{"compound": "Al3GeSr", "space_group": "No. 107", "method": "DFT (r2SCAN)", "Vzz(Sr) [×10²¹ V/m²]": 0.21, "asymmetry parameter η of the Sr EFG tensor": 0.00, "magnitude of the Sr quadrupole coupling constant [MHz]": 1.53, "highest nuclear quadrupole resonance frequency of strontium [MHz]": 0.255, "Vzz(Ge) [×10²¹ V/m²]": 1.60, "asymmetry parameter η of the Ge EFG tensor": 0.00}